calcium squarate [I4$_{1}$/amd]
functional: r2SCAN+D3(BJ)
remark: without LO-TO splitting
ω$_{max}$(Γ): 2285 1/cm

PbCl4 [C2/c], at 3 GPa
functional: r2SCAN+D3(BJ)
remark: without LO-TO splitting
ω$_{max}$(Γ): 349 1/cm